Computed values

rhombohedral ErAlB2O6 (space group R-3, rhombohedral); SevenNet-0 (machine-learned potential); cell volume (hexagonal axes): 294.1 Å³; number of atoms in the cell: 30
tetragonal Ca2Mg3La (space group P4/mmm, tetragonal); MACE-MPA-0 (machine-learned potential); cell volume (Z = 1): 187.4 Å³; volume per atom: 31.23 Å³
tetragonal ordered Sn0.5Ge2.5Pb2 (space group I-4, tetragonal); AM05; cell volume (20 atoms): 637.1 Å³
monoclinic K4AuHCl2 (space group P2/m, monoclinic); r2SCAN+rVV10; cell volume (8 atoms): 243.1 Å³
rhombohedral RbCrSe2 (space group R3m, rhombohedral); r2SCAN+rVV10; cell volume (hexagonal axes, Z = 3): 293.2 Å³
trigonal Cu2GaAlO4 (space group P-3m1, trigonal); PET-MAD-S 1.6 (machine-learned potential); cell volume (8 atoms): 83.32 Å³
monoclinic C6H18BGaO (space group P2_1/c, monoclinic); optB88-vdW (remark: doubtful: the cell isn't fully relaxed); cell volume: 928.0 Å³; number of formula units Z: 4; volume per atom: 8.593 Å³
orthorhombic ScInS2Te (space group Imm2, orthorhombic); r2SCAN; cell volume (20 atoms): 650.3 Å³
tetragonal KAgSe (space group P4/nmm, tetragonal); SG4; cell volume: 151.4 Å³; number of atoms in the cell: 6
Ta6PdPt (space group Pm-3); BEEF-vdW; cell volume (8 atoms): 140.7 Å³
cubic NbCd3 (space group Pm-3m, cubic); PET-OMAD-S (machine-learned potential); cell volume: 75.81 Å³; number of atoms in the cell: 4
rhombohedral ordered Ir2Ge0.5Si0.5 (space group R-3m, rhombohedral); PBEsol; cell volume (hexagonal axes): 272.6 Å³; number of atoms in the cell: 18
hexagonal Ta2RhAl3 (space group P6_3/mmc, hexagonal); r2SCAN; cell volume: 182.5 Å³; number of atoms in the cell: 12
triclinic bikitaite (LiAlSi2O6·H2O); r2SCAN; cell volume: 294.1 Å³; number of formula units Z: 2
cubic Fe3AlN4 (space group P-43m, cubic); r2SCAN; cell volume: 87.44 Å³; number of atoms in the cell: 8; volume per atom: 10.93 Å³
Sr2AuC (space group Cmcm); MACE-MPA-0 (machine-learned potential); cell volume: 424.7 Å³; number of formula units Z: 4
TiSe2 (space group R3m); vdW-DF2; cell volume (hexagonal axes, 9 atoms): 227.7 Å³
orthorhombic Rb2HgSe2 (space group Ibam, orthorhombic); r2SCAN+rVV10; cell volume: 696.0 Å³; number of formula units Z: 4; volume per atom: 34.80 Å³
triclinic C4H8Cl3MoO2 (space group P-1, triclinic); r2SCAN+rVV10; cell volume: 422.3 Å³; number of formula units Z: 2; volume per atom: 11.73 Å³
tetragonal MgCuZn2Se4 (space group I-42m, tetragonal); r2SCAN; cell volume (16 atoms): 367.9 Å³; volume per atom: 22.99 Å³
L13 Pt3Cu; rSCAN; cell volume: 116.0 Å³; number of atoms in the cell: 8; volume per atom: 14.50 Å³
linnaeite (Co3S4); AM05; cell volume: 763.3 Å³; number of atoms in the cell: 56; volume per atom: 13.63 Å³
rhombohedral PbNb2O6 (space group R3, rhombohedral); PBE; cell volume (hexagonal axes): 1158 Å³; number of atoms in the cell: 81
rhombohedral Sr3Bi2O8 (space group R-3m, rhombohedral); HSE06; cell volume (hexagonal axes): 663.6 Å³; number of atoms in the cell: 39